Computed values

DFT-r2SCAN gives Zr4Ni3Pd in Pmm2 a mean interband ε2 from 800 to 2500 nm of 44.
DFT-r2SCAN predicts that orthorhombic MoGaAl4 in Cmc21, #36 has a mean interband ε2 from 800 to 2500 nm of 33.
DFT-r2SCAN gives rhombohedral YbPuRu2 in R-3m, #166 a mean interband ε2 from 800 to 2500 nm of 37.
DFT-r2SCAN predicts that orthorhombic Pt2ZnAl3 in Pmc21, #26 has a mean interband ε2 from 800 to 2500 nm of 20.